Computed values

Task: estimate the HSE06 result for ordered Zr0.5Ti0.5Br2 (space group Cm).
Answer: calculated monolayer bandgap Eg 1.15 eV

Task: estimate the HSE06 result for LiBiBr4 (space group C2/m).
Answer: calculated monolayer bandgap Eg 3.31 eV

Task: estimate the r2SCAN+rVV10 result for Nb7S12 (space group C2/m).
Answer: calculated monolayer bandgap Eg 0.00 eV

Task: estimate the r2SCAN+rVV10 result for AcI2F (space group R3m).
Answer: calculated monolayer bandgap Eg 3.86 eV and calculated energy gap of an isolated layer including spin–orbit effects 3.53 eV